Within r²SCAN, monoclinic La2NiPtSi2 in Pc is found to have a DOS near EF (about ±0.4 eV) of 0.665 states/eV per atom, a frequency of the highest optical mode at Γ in the computed cell of 320.5 cm-1 and an excess enthalpy over a mechanical mixture of I41md LaNiSi and I41md LaPtSi of -0.071 meV/atom.
orthorhombic InGaS3 in Cmc21 (-1.5% equibiaxial strain in (010)) was studied in rVV10 (remark: without LO-TO splitting), where its top zone-centre optical mode equals 371 cm-1.